Calculated properties

[r²SCAN] Ru2TiGe (Fm-3m): unit cell volume = 221.4 Å³, number of formula units Z = 4, volume per atom = 13.84 Å³
[LDA] WTeSe4 (P2/m): unit cell volume = 140.8 Å³, number of formula units Z = 1, volume per atom = 23.47 Å³
[r²SCAN] Al3Y3AgCuCd (P-6): unit cell volume = 188.7 Å³, number of atoms in the cell = 9
[r²SCAN] Hf2NbFe (P-3m1): unit cell volume = 1385 Å³, number of atoms in the cell = 76
[HSE06] ZrPd5 (Cmmm): unit cell volume = 188.0 Å³, number of formula units Z = 2
[MACE-MPA-0+D3(BJ) (machine-learned potential)] LaAgTi2O6 (P4/mmm): unit cell volume (10 atoms) = 118.3 Å³
[MACE-MPA-0 (machine-learned potential)] B20 manganese silicide: unit cell volume = 94.13 Å³, number of atoms in the cell = 8
[LDA] YSc2Al3N6 (P3m1): unit cell volume (Z = 1) = 119.7 Å³, volume per atom = 9.974 Å³
[r²SCAN] Ni2PdSi2 (P4/mbm): unit cell volume (Z = 2) = 119.0 Å³, volume per atom = 11.90 Å³
[r2SCAN+rVV10] C15H13NO3 (P-1): unit cell volume = 577.9 Å³, number of atoms in the cell = 64, volume per atom = 9.030 Å³
[SevenNet-l3i5 (machine-learned potential)] CdGa2 (I4/mmm): unit cell volume (6 atoms) = 124.0 Å³
[r²SCAN] NiScON (P4/mmm): unit cell volume = 40.84 Å³, number of formula units Z = 1
[r²SCAN] NaBiTi2O6 (BNT) (P4mm): unit cell volume (10 atoms) = 125.1 Å³
[LDA] Pt15AgB16 (Cm): unit cell volume = 718.1 Å³, number of formula units Z = 2
[PBEsol] Pb3Zn2Te5 (C2/m): unit cell volume (20 atoms) = 577.5 Å³
[r²SCAN] MnTiN2 (P6_3mc): unit cell volume = 85.20 Å³, number of atoms in the cell = 8
[PBE] cubic PbMoO3: unit cell volume (Z = 1) = 64.99 Å³
[r²SCAN] NaTlGa2Te4 (I422): unit cell volume = 483.9 Å³, number of formula units Z = 2, volume per atom = 30.24 Å³
[HSE06+D3(BJ)] TiTa2NbS8 (P2/m): unit cell volume = 214.4 Å³, number of atoms in the cell = 12, volume per atom = 17.87 Å³
[rMS-RPBEl] Au3Al2GaSe6 (C2/m): unit cell volume = 569.6 Å³, number of atoms in the cell = 24
[PBEsol] Sc4SiTe3 (Pm-3m): unit cell volume (Z = 1) = 186.2 Å³
[optB86b-vdW] Co2P (dicobalt phosphide) (Fm-3m): unit cell volume (12 atoms) = 135.1 Å³
[PBEsol] Ga3PN2 (I-4m2): unit cell volume = 166.9 Å³, number of formula units Z = 2
[r²SCAN] ordered GaP0.6As0.4 (Imm2): unit cell volume (20 atoms) = 424.1 Å³
[r2SCAN+rVV10] La2SbO5 (P-1): unit cell volume = 498.9 Å³, number of formula units Z = 4
[HSE06] AlTaO4 (aluminum orthotantalate) (Cmmm): unit cell volume = 123.6 Å³, number of formula units Z = 2
[PBEsol] TaW3Ru2 (Cmmm): unit cell volume = 183.2 Å³, number of atoms in the cell = 12
[r²SCAN] Li2Mg30Zn8O39 (P4/mmm): unit cell volume = 749.7 Å³, number of atoms in the cell = 79
[r2SCAN+rVV10] Tl2BiInS4 (C2/c): unit cell volume (32 atoms) = 809.0 Å³
[rev-vdW-DF2] MoW3O8F8 (Imm2): unit cell volume = 519.2 Å³, number of formula units Z = 2, volume per atom = 12.98 Å³
[r²SCAN] HfZr2Pd2 (P4/nmm): unit cell volume = 192.1 Å³, number of atoms in the cell = 10, volume per atom = 19.21 Å³
[r2SCAN+D4] Y2Cu2Se (R-3m): unit cell volume (hexagonal axes) = 313.2 Å³, number of formula units Z = 3